With HSE06, we obtain for Tl2MgSn2S6 (C2/m) a theoretical minimum direct band gap of 1.85 eV, a theoretical energy gap including spin-orbit interaction of 1.43 eV and a theoretical smallest direct gap including spin–orbit coupling (SOC) of 1.76 eV.
With r2SCAN, we obtain for rhombohedral trihafnium tetranitride (Hf₃N₄) (No. 166) (remark: without LO-TO splitting) a highest-frequency Γ mode without LO–TO splitting of 722 cm-1.
Calculations on Hf3CSb (Cmcm) with r2SCAN yield a stiffness matrix element C44 of 77.0 GPa, a stiffness matrix element C55 of 108 GPa and a stiffness matrix element C66 of 122 GPa.
Calculations on Mg2Au4AlSn (R-3m) with r2SCAN yield an Au 5d PDOS per atom integrated over occupied states of 9.7, a normalized first moment of the occupied Au 5d projected density of states about E_F of -5.38 eV, an Al 3p PDOS per atom integrated over occupied states of 2.8, a normalized first moment of the occupied Al 3p projected density of states about E_F of -4.39 eV, a Sn 5s PDOS per atom integrated over occupied states of 1.7 and a normalized first moment of the occupied Sn 5s projected density of states about E_F of -7.55 eV.
With HSE06, we obtain for Ce2N2Se (P-3m1) a high-frequency relative permittivity of 9.64, an optical index n of 3.10, a linear birefringence of 0.067, an electronic zero-frequency reflectivity R(0) of 0.263 and an electronic contribution to the polarizability of 16.5 Å³ per formula unit.
With r2SCAN, we obtain for rhombohedral B₆C (No. 166) a modulus of rigidity of 170 GPa, a Young's modulus (Y) of 406 GPa, a Poisson coefficient of 0.19, a density ρ of 2.36 g/cc, a bulk modulus of 217 GPa and a Ranganathan–Ostoja-Starzewski anisotropy index of 0.83.
With r2SCAN, we obtain for trigonal Ir₂MgBa₃O₉ (No. 164) a N(E_F) including spin-orbit coupling of 0.23 per eV per atom.
With r2SCAN, we obtain for orthorhombic CoVTa (No. 38) a Ta spin moment magnitude (with SOC) of 0.12 μ_B.
With r²SCAN shifted to the HSE06 gap with spin–orbit coupling, we obtain for tetragonal BiCa₂Ba₂SbO (No. 107) a theoretical excess of the optical onset over the energy gap of 0.04 eV, a photon energy hν at the 10 per micron onset of direct absorption of 2.16 eV, a 589 nm absorption coefficient due to k-conserving transitions of 8.4 per μm and a photovoltaic efficiency limit of a 0.5 μm film from direct optical transitions of 11.2 %.
Calculations on holes in Ca6Sn2NF (Fm-3m) with r²SCAN with spin–orbit coupling (remark: The undoped crystal's own electrons and holes change the coefficient by 10 μV/K or more up to 10¹⁸ per cm³ at 600 K and up to 10¹⁹ at 900 K, and the second set's often at heavier doping and lower temperature too. Those values hang on the gap, and on giving electrons and holes the same relaxation time. r2SCAN usually makes a gap too narrow. HSE06 gives these bands a gap of 0.51 eV) yield a thermoelectric power (TEP) at 600 K with doping of 1e+18 per cubic centimetre of 148 uV/K, a thermoelectric power (TEP) at 600 K with doping of 1e+19 per cubic centimetre of 236 uV/K and a thermoelectric power (TEP) at 600 K with doping of 1e+20 per cubic centimetre of 112 uV/K.
Calculations on trigonal CrZnTlCl₆ (No. 149) with r²SCAN+U+rVV10 yield a cell volume per atom of 26 Å3/atom.
Calculations on a hexagonal Co₄YB(101̄1) slab (No. 191) (outermost layer a half layer of Y, subsurface Co) with r2SCAN yield a surface relaxation Δz of the outer Y atoms (relative to the slab center, outward positive) of -0.03 Å.
With r2SCAN, we obtain for monoclinic ScY₂CaAs₄ (No. 10) an Y 4d PDOS per atom integrated over occupied states of 1.9, a Sc 3d PDOS per atom integrated over occupied states of 1.7, an As 4s PDOS per atom integrated over occupied states of 1.6, a normalized first moment of the occupied As 4s projected density of states about E_F of -9.67 eV, an As 4p PDOS per atom integrated over occupied states of 4.1 and a normalized first moment of the occupied As 4p projected density of states about E_F of -1.53 eV.
Calculations on cubic AuMoNb₂ (No. 225) with PBEsol (remark: without LO-TO splitting) yield a highest-frequency Γ mode without LO–TO splitting of 201 cm-1.
With HSE06 with spin–orbit coupling, we obtain for the Zn₀.₁₈₇₅Mg₀.₈₁₂₅S₀.₀₆₂₅Se₀.₉₃₇₅–InP heterointerface, pseudomorphic on InP(110) (remark: this method failed a lab check: barrier for electrons) a conduction band lineup (InP measured from Zn₀.₁₈₇₅Mg₀.₈₁₂₅S₀.₀₆₂₅Se₀.₉₃₇₅) of -0.627 eV.
Calculations on hexagonal Sc₂PBi (No. 194) (at 0.5 GPa) with r2SCAN yield a cell volume per atom of 22 Å3/atom.
Calculations on tetragonal PtIrRh₆ (No. 123) with r2SCAN (remark: metallic, and in good metals electrons carry most of the heat) yield a B/G of 1.80, a longitudinal sound velocity v_L of 5.85 km/s, a transverse speed of sound of 3.30 km/s, a mean sound velocity v_m of 3.68 km/s, a Debye temperature θ_D of 454 K and a κ_L,min of 1.2 W m⁻¹ K⁻¹.
With r²SCAN+U shifted to the HSE06 gap, we obtain for monoclinic Co₃LaO₆ (No. 12) a RI (long-wavelength limit) of 2.22, a high-frequency relative permittivity of 4.91, a n(589 nm) of 2.30, a birefringence Δn at long wavelengths of 0.088, a birefringence value (Δn) at λ = 589 nm of 0.106 and an Abbe number of 20.
With PBEsol, we obtain for tetragonal Be₄PbSSe₄ (No. 119) a lowest zone-centre optic mode frequency (negative when imaginary) of 15.36 cm-1.
With r2SCAN, we obtain for monoclinic PdNi₃Te₈ (No. 12) an average DOS within approximately ±0.4 eV of the Fermi level of 0.491 states/eV per atom.
With r²SCAN+rVV10, we obtain for orthorhombic Ce₂Cs₂Se₅ (No. 64) a V_zz(Cs) of -8.94 ×10²¹ V/m², an electric field gradient asymmetry η at the cesium nucleus of 0.48, a Cs NQCC (absolute value) of 0.741 MHz and a highest-frequency Cs NQR line of 0.155 MHz.
Calculations on orthorhombic Sn₄In₃Ba₂ (No. 64) with r2SCAN yield a theoretical E_gap of 0.0 eV.
Calculations on a single germanium impurity atom in hexagonal Ru₃Co (No. 187) with r2SCAN (remark: it replaces Co) yield an enthalpy of solution at saturation of 0.01 eV and a ΔV of 3.8 Å³ per solute atom.
With HSE06, we obtain for BaCa2MnCl8 (P2/m) a theoretical minimum direct band gap of 5.61 eV.